Computed values

Q: What does DFT-r2SCAN give for hexagonal Ta4GaC2P (P-6m2, No. 187)?
A: The shear modulus is 133 GPa, the Young's modulus is 333 GPa, the Poisson ratio is 0.25, the density is 12.7 g/cm³, the hydrostatic bulk modulus is 222 GPa and the universal anisotropy index is 0.53.

Q: What does DFT-r2SCAN give for monoclinic Li2NbO3 (C2/m, No. 12)?
A: The shear modulus is 71.2 GPa, the Young's modulus is 177 GPa, the Poisson ratio is 0.24, the density is 4.49 g/cm³, the hydrostatic bulk modulus is 112 GPa and the universal anisotropy index is 1.4.

Q: What does DFT-r2SCAN give for Mg5Pt6Cu (Immm)?
A: The shear modulus is 63.0 GPa, the Young's modulus is 166 GPa, the Poisson ratio is 0.31, the density is 12.4 g/cm³, the hydrostatic bulk modulus is 147 GPa and the universal anisotropy index is 1.3.

Task: estimate the DFT-r2SCAN result for hexagonal Mg3AuAl3Ge2 (P-62m, No. 189).
Answer: shear modulus 47 GPa and Young's modulus 120 GPa

Task: estimate the DFT-r2SCAN result for SrRhCu (Imma).
Answer: shear modulus 33.5 GPa, Young's modulus 89.4 GPa, Poisson ratio 0.33, density 7.60 g/cm³, hydrostatic bulk modulus 89.4 GPa and universal anisotropy index 0.36

Q: What does DFT-r2SCAN give for cubic CuV4Se8 (F-43m, No. 216)?
A: The shear modulus is 21.7 GPa, the Young's modulus is 58.6 GPa, the Poisson ratio is 0.35, the density is 5.66 g/cm³, the hydrostatic bulk modulus is 65.9 GPa and the universal anisotropy index is 0.01.

Q: What does DFT-r2SCAN give for Ti2Ir3Al (C2/m)?
A: The shear modulus is 109 GPa and the Young's modulus is 285 GPa.

In the lab, NaIO3 (Pnma) shows a density of 4.277 g/cm³ (orthorhombic, 290.65 K).
Task: estimate the DFT-r2SCAN result for orthorhombic NaIO3 (Pnma, No. 62).
Answer: shear modulus 21.1 GPa, Young's modulus 52.5 GPa, Poisson ratio 0.24, density 4.45 g/cm³, hydrostatic bulk modulus 33.3 GPa and universal anisotropy index 0.93

Task: estimate the DFT-PBEsol result for hexagonal NbMnSi (P-62m, No. 189).
Answer: shear modulus 117 GPa and Young's modulus 295 GPa

Q: What does DFT-r2SCAN give for CaCoAuP (P4/nmm)?
A: The shear modulus is 37.2 GPa, the Young's modulus is 97.7 GPa, the Poisson ratio is 0.31, the density is 7.51 g/cm³, the hydrostatic bulk modulus is 83.5 GPa and the universal anisotropy index is 1.9.

Task: estimate the DFT-r2SCAN result for tetragonal Ba5BiSc2O7 (P4/mmm, No. 123).
Answer: shear modulus 38 GPa and Young's modulus 98 GPa

Q: What does DFT-r2SCAN give for rhombohedral NbSb3(PO4)6 (R3, No. 146)?
A: The shear modulus is 30.4 GPa, the Young's modulus is 78.5 GPa, the Poisson ratio is 0.29, the density is 3.62 g/cm³, the hydrostatic bulk modulus is 62.5 GPa and the universal anisotropy index is 1.3.